DFT results

rev-vdW-DF2 run on scandium telluride (Sc2Te3) in C2/c, No. 15, at p = 6 GPa finished: density of states N(E) averaged over approximately EF ± 0.2 eV = 0.109 states/eV per atom
r2SCAN meta-GGA run on intermetallic Y2TiPt9 in P4/mmm, No. 123 finished: density of states at the Fermi energy including spin-orbit interaction = 0.63 per eV per atom, spin-orbit-corrected cohesive energy E_coh = 5.91 eV/atom
r2SCAN meta-GGA run on intermetallic VFe6Al5 in P2/m, No. 10 finished: computed energy band gap = 0.0 eV
r2SCAN meta-GGA run on Gd2GeB2O8 in Pbcn, No. 60 finished: rms displacement u_rms of B along [100] at T = 298 K = 0.064 Å, √⟨u_b²⟩ of B at 298 K = 0.062 Å, rms displacement of B along c at 298 K = 0.068 Å, rms displacement u_rms of O along [100] at T = 298 K = 0.072 Å, √⟨u_b²⟩ of O at 298 K = 0.076 Å, rms displacement of O along c at 298 K = 0.082 Å
MACE-MPA-0+D3(BJ) (machine-learned potential) run on indium gallium sulfide (InGaS3) in Cmc21, No. 36 finished: lowest zone-center optical phonon frequency (negative if imaginary) = 45.38 cm⁻¹
r2SCAN meta-GGA run on ordered Ga0.5In0.5S0.5Se0.5 in R3m, No. 160 finished: lowest zone-center optical phonon frequency (negative if imaginary) = -37.40 cm⁻¹
r2SCAN+rVV10 run on cubic gallium antimonide (100)/tetragonal InGaAs2(001) [zincblende (100)] interface, fit 4 finished: closest atomic contact across the interface = 2.46 Å
r2SCAN+rVV10 run on cesium thallium yttrium sulfide (CsTlY2S4) in P-6m2, No. 187, T/K = 600 finished: frequency below which phonons contribute 50% of κL = 79 cm⁻¹, frequency below which phonons contribute 90% of κL = 153 cm⁻¹
r2SCAN+rVV10 run on C16H16 in P21/c, No. 14 finished: average QTAIM atomic volume of C = 9.4 Å3, average QTAIM atomic volume of H = 6.8 Å3
r2SCAN+rVV10 run on barium lanthanum telluride (BaLa2Te4) in Cmcm, No. 63 finished: bulk modulus B = 39 GPa
r2SCAN+rVV10 run on francium potassium niobium telluride (Fr2KNbTe4) in I-42m, No. 121 finished: convex hull distance ΔE_hull = 5 meV atom⁻¹, theoretical density = 4.99 g/cm3, SOC-corrected formation energy = -0.937 eV/atom
r2SCAN+rVV10 run on barium zinc arsenide (BaZnAs2) in I4/mmm, No. 139 finished: bare plasma frequency ωpl = 3.65 eV, √⟨v_F²⟩ = 9.87 ×10⁵ m/s, figure of merit ρ0λ = 46.8 ×10⁻¹⁶ Ω m², lowest plasma frequency ωp = 0.24 eV, highest plasma frequency ωp in any direction = 4.46 eV, ρ × λ (best axis) = 31.5 ×10⁻¹⁶ Ω m²
r2SCAN+D3(BJ) run on Sb4S3 in R-3m, No. 166, under biaxial strain of -1.5% in the (0001) plane finished: lattice strain Δd/d0 of the (0001) planes = 2.692 %
r2SCAN+rVV10 run on amorphous Ge44Te56 (remark: a learned potential made the glass; this method failed its lab check; its conductivities tend to be low) finished: Allen-Feldman thermal conductivity at 100 K = 0.145 W m-1 K-1, Allen-Feldman thermal conductivity at 150 K = 0.151 W m-1 K-1, Allen-Feldman thermal conductivity at 200 K = 0.153 W m-1 K-1, Allen-Feldman thermal conductivity at 250 K = 0.155 W m-1 K-1, Allen-Feldman thermal conductivity at 400 K = 0.156 W m-1 K-1, Allen-Feldman thermal conductivity at 500 K = 0.156 W m-1 K-1
r2SCAN+rVV10 run on terbium manganese bromide (Tb7MnBr12) in R-3, No. 148 (remark: 4f levels left out) finished: convex hull distance ΔE_hull = 23 meV atom⁻¹, theoretical density = 5.74 g/cm3, total magnetic moment without the 4f contribution = 0.00 μB per formula unit
r2SCAN+rVV10 run on barium titanium sulfide (Ba3TiS5) in I4/mcm, No. 140, neutral vacant S site (VS), Wyckoff 4c, x = 0, y = 0, z = 0, sulfur-rich finished: ΔEf without atomic relaxation = 4.05 eV
r2SCAN meta-GGA run on SrBi2O6 in P63/mcm finished: convex hull distance ΔE_hull = 31 meV atom⁻¹, crystal binding energy relative to isolated atoms = 4.08 eV/atom, theoretical density = 6.85 g/cm3, SOC-corrected formation energy = -1.382 eV/atom
r2SCAN meta-GGA run on intermetallic Sc2Ru3Sn in P-3m1, No. 164 finished: density of states at the Fermi energy including spin-orbit interaction = 0.69 per eV per atom
r2SCAN meta-GGA run on Ti3VN4 in Cmmm, (110) surface, ending in half a plane of Ti over 2 N finished: surface energy γ = 3.1 J/m²
r2SCAN meta-GGA run on Ta2RuGe2 in P4/mbm finished: volume = 16 Å³/atom
r2SCAN+U run on strontium europium iodide (SrEu2I6) in P-31m, No. 162 finished: site-averaged Eu spin moment (incl. induced contributions) = 6.96 μ_B
r2SCAN meta-GGA run on ZrTi2W in P4/mmm finished: abs. cross section per particle volume (small sphere in water, 400–700 nm) = 14 μm²/μm³, abs. cross section per particle volume (small sphere in water, 700–1350 nm) = 4.7 μm²/μm³
r2SCAN+DMFT at 600 K with a fixed double counting, paramagnetic run on cobalt boride (Co2B) in I4/mcm, No. 140 finished: DMFT-calculated electronic gap of the paramagnet = 0.0 eV; vs expt.: band gap 0 eV (a metal, no gap)
r2SCAN meta-GGA run on calcium iridium oxide (Ca3IrO6) in R-3, No. 148, T/K = 300 finished: frequency below which phonons contribute 50% of κL = 56 cm⁻¹, frequency below which phonons contribute 90% of κL = 133 cm⁻¹